DFT results

r2SCAN run on SrSn(PO4)2 (C2/c), (311) slab, half a layer of O termination above half a layer of O and O finished: surface energy = 0.79 J/m2
r2SCAN run on anticotunnite Mg2Ge finished: field gradient Vzz (Ge) = 2.37 ×10²¹ V/m², field gradient's asymmetry (Ge) = 0.30, quadrupole coupling size (Ge) = 11.2 MHz, highest NQR line (Ge) = 1.86 MHz
r2SCAN run on Al5NP4 (R3m) (remark: without LO-TO splitting) finished: top optical phonon = 706 cm-1
r2SCAN run on La2Au7Al3 (P2/m) finished: width of hyperbolic range = 0.00 eV, mean interband ε2 from 800 to 2500 nm = 40